## amorphous arsenic-sulfur (38 at.% As and 62 at.% S)
r²SCAN with HSE06's shift results
remark: a learned potential made the glass; this method failed a lab check: Tauc gap, between like materials
calculated Tauc-plot optical bandgap: 2.167 eV

## a-Si₂₆.₂P₆.₁O₆₇.₇
r²SCAN with HSE06's shift results
remark: a learned potential made the glass
calculated Tauc-plot optical bandgap: 7.910 eV
RI at 633 nm: 1.481